When a substitutional niobium impurity at the aluminum site (Nb_Al) in Al3LaO6 (C2/c) is calculated with the study of a defect in HSE06 (with r²SCAN's lattice and size correction), the HSE06 donor charge transition level below the conduction band minimum is 1.28 eV, the defect acceptor charge transition level (CTL) relative to EV from the HSE06 hybrid functional is 4.84 eV and the ionisation energy of the defect's deepest level with respect to the nearer band edge (HSE06) is 2.61 eV.

When BiInSn (P3m1) is calculated with PET-OMAD-S (machine-learned potential), the formation energy is 0.02 eV/atom.

We ran r²SCAN+rVV10 on AlCrLa3Se7 (P1) and found that its electron effective mass at 16° from the normal to the bc plane is 2.8 m_e, its electron effective mass at 15° from the normal to the ac plane is 4.5 m_e and its effective mass mn* for electrons 10° away from the c axis is 6.4 m_e.

We ran DFT-HSE06 on Br3HSc2 (C2/m) and found that its theoretical VBM–CBM gap is 0.00 eV.

We ran r²SCAN and HSE06 on Gd2Ge2O7 (P1) (remark: signs depend on the cell's orientation) and found that its piezoelectric matrix element e31 (stress-charge form) is -0.32 C/m2, its piezoelectric matrix element e32 (stress-charge form) is 0.12 C/m2, its piezoelectric matrix element e33 (stress-charge form) is -0.01 C/m2, its piezoelectric matrix element e34 (stress-charge form) is 0.21 C/m2, its piezoelectric matrix element e35 (stress-charge form) is -0.11 C/m2 and its piezoelectric matrix element e36 (stress-charge form) is 0.12 C/m2.

We ran r²SCAN+U on Cl6PuRbSr (P-31c) and found that its formation energy is -2.52 eV/atom.

We ran DFT-HSE06 on Ag2CrF8 (P-1) and found that its theoretical VBM–CBM gap is 1.94 eV.

When a (01-12) slab of GaO6RhSr3 (R-3c) (terminated by half a layer of SrGa, with O beneath) is calculated with DFT-r2SCAN, the theoretical surface band gap is 0.00 eV.

We ran DFT-HSE06 on Al2B10Ga3P15 (P1) (close dopant pair) and found that its theoretical largest eigenvalue gap in the neighborhood of the Fermi level is 1.385 eV and its theoretical HOMO-LUMO energy gap ΔEHL is 1.385 eV.

When PtSnSr (Pnma) is calculated with DFT-r2SCAN (remark: metallic, and in good metals electrons carry most of the heat), the Pugh's ductility index (B/G) is 2.52, the longitudinal wave velocity is 3.60 km s⁻¹, the transverse acoustic velocity is 1.83 km s⁻¹, the average elastic wave velocity vm is 2.06 km s⁻¹, the characteristic Debye temperature Θ is 211 K and the amorphous limit of the lattice thermal conductivity is 0.48 W/m-K.

When Al3Ba3Zn8 (Immm) is calculated with DFT-r2SCAN, the width of the photon-energy range with hyperbolic dispersion is 0.00 eV and the mean imaginary part of the interband dielectric function from 800 to 2500 nm is 40.

When AgF6Na5 (C2/m) is calculated with DFT-r2SCAN, the energy above the convex hull is 14 meV atom⁻¹, the atomization energy per atom is 3.77 eV/atom and the crystal density is 3.68 g/cm3.

We ran DFT-r2SCAN on Al4CrPt2 (R-3m) and found that its modulus of rigidity is 89.6 GPa, its elastic modulus is 226 GPa, its transverse contraction ratio is 0.26, its crystal density is 8.52 g/cm3, its bulk modulus (K) is 157 GPa and its universal anisotropy index A^U is 0.22.

We ran r²SCAN+rVV10 on O5Ru2 (C2/m) and found that its crystal density is 6.04 g/cm3, its atomization energy per atom is 4.92 eV/atom and its DOS at EF is 0.335 per eV per atom.

When BiCl8Co2Cs (R-3) is calculated with r²SCAN+U+rVV10, the magnitude of ms(Co) with SOC is 2.55 μB.

We ran DFT-r2SCAN on AsCoFe (P-62m) and found that its NN Co–As separation is 2.28 Å and its NN Fe–As separation is 2.43 Å.